Calculated properties

DFT-r2SCAN predicts that YFeIn [C2/m] (at 6 GPa) has a near-Fermi-level density of states (DOS, window half-width ≈ 0.2 eV) of 0.664 states/eV per atom, a DOS spin polarization near EF of -12.27 % and a maximum spin magnetic moment on a single atom of 1.504 Bohr magnetons. DFT-PBEsol gives a substitutional As impurity at the Al site (AsAl) in Pt2CuAl [P4/mmm] (1 in 8) a near-Fermi-level density of states (DOS, window half-width ≈ 0.4 eV) of 0.252 states/eV per atom. r²SCAN+U gives BaPu(PO4)2 [C2/m] a closest P–O contact distance of 1.51 Å, a closest Pu–O contact distance of 2.20 Å and a closest Ba–O contact distance of 2.77 Å. r²SCAN+rVV10 with HSE06 band edges gives a Cu interstitial (Cu_i) in WO(P2O7) [C2/m] (in the growth that favours it most) (remark: further charges may be stable) a ΔHf (EF = E_VBM + Eg/2) of -0.53 eV. DFT-r2SCAN gives Hf5ZrZn6 [Immm] an unscreened intraband plasma energy of 2.55 eV, a smallest principal value of unscreened ħω_p of 2.46 eV, a position of the lowest plasmon resonance of 16.03 eV, a total solar absorptance of an opaque surface of 44 %, a VLT (10 nm film) of 17 % and a width of the hyperbolic region of 0.00 eV. HSE06 + spin-orbit coupling gives HgGaSbTe [R3m] an intrinsic S at T = 300 K (DOS scattering model) of -102 uV/K, an intrinsic S at T = 600 K (DOS scattering model) of -77 uV/K and an intrinsic S at T = 900 K (DOS scattering model) of -60 uV/K. DFT-PBEsol predicts that Al3PAs2 [I4/mmm] has a compression modulus of 95 GPa. DFT-r2SCAN gives CaMg2Al6O12 [P-6] a main component Vzz of the EFG tensor at Ca of 9.38 ×10²¹ V/m², a η of the EFG at Ca of 0.00, an absolute value of the nuclear quadrupole coupling constant of calcium of 9.26 MHz and a Ca NQR frequency ν_NQR (highest line) of 1.98 MHz.